{"formula": "CoNbAs", "sg": "Pnma", "xc": "r²SCAN+rVV10", "cell volume (12 atoms) [Å³]": 165.6}
{"formula": "calcium zinc oxysulfide", "sg": "P63mc", "xc": "HSEsol", "unit cell volume (Z = 2) [Å³]": 135.3, "volume per atom [Å³]": 16.91}
{"formula": "NdTmS3", "sg": "Cmcm", "xc": "r2SCAN", "volume of the unit cell [Å³]": 465.6, "number of formula units Z": 4, "volume per atom [Å³]": 23.28}
{"formula": "Ni5Ca2C3", "sg": "P4/mbm", "xc": "r2SCAN", "unit cell volume (20 atoms) [Å³]": 258.2}
{"formula": "ZnSiO4H2", "sg": "Pc", "xc": "r²SCAN+D4", "cell volume V [Å³]": 157.4, "number of formula units Z": 2, "volume per atom [Å³]": 9.840}
{"formula": "HfTi2SiO8", "sg": "Cmm2", "xc": "r²SCAN+D3(BJ)", "volume of the unit cell (24 atoms) [Å³]": 244.2}
{"formula": "AlSc2N3", "sg": "P2/m", "xc": "PBEsol", "unit cell volume (12 atoms) [Å³]": 124.1}
{"formula": "Ta2Ge", "sg": "I4/mmm", "xc": "r2SCAN", "conventional cell volume (Z = 2) [Å³]": 101.9}
{"formula": "Au2RhEuSi2", "sg": "Cmmm", "xc": "PBE+U", "unit-cell volume [Å³]": 225.7, "number of formula units Z": 2}
{"formula": "VBa4N4", "sg": "P-1", "xc": "r2SCAN", "cell volume V (Z = 2) [Å³]": 410.8, "volume per atom [Å³]": 22.82}
{"formula": "ordered Hf0.5Ti0.5TaO4", "sg": "P2/m", "xc": "PET-OMat-S (machine-learned potential)", "volume of the conventional unit cell (12 atoms) [Å³]": 143.7}
{"formula": "AlCu11", "sg": "C2/m", "xc": "PET-OMat-S (machine-learned potential)", "cell volume [Å³]": 287.9, "number of atoms in the cell": 24, "volume per atom [Å³]": 12.00}
{"formula": "Ta2ZrC3", "sg": "Immm", "xc": "PBEsol", "cell volume V (12 atoms) [Å³]": 137.7}
{"formula": "SrCeO3", "sg": "P3m1", "xc": "PBE", "conventional cell volume (Z = 1) [Å³]": 78.72, "volume per atom [Å³]": 15.74}
{"formula": "Ca2HgO3", "sg": "P-3m1", "xc": "r2SCAN", "cell volume (Z = 1) [Å³]": 84.49}
{"formula": "AgLuP2", "sg": "P4/nmm", "xc": "MACE-MPA-0 (machine-learned potential)", "unit cell volume (8 atoms) [Å³]": 143.5}